Pt2CuGe (P4/mmm) was studied in r²SCAN, where its heat of formation equals -0.3 eV atom⁻¹.